Simulation summary

crystal & method & maximum thickness-extensional electromechanical coupling k_t² [%] & highest longitudinal piezoelectric charge constant [pC/N] & maximum longitudinal piezoelectric stress coefficient [C/m2] & largest thin-film transverse piezoelectric coefficient e31,f [C/m2] & highest longitudinal piezoelectric g constant [mV m/N] & maximum piezoelectric energy-harvesting FOM (e31,f)²/(ε_0ε_r) [GPa] \\
\hline
zincblende zinc monosulfide & DFT-r2SCAN & 0.2 & 1.5 & 0.15 & 0.13 & 19.3 & 0.2 \\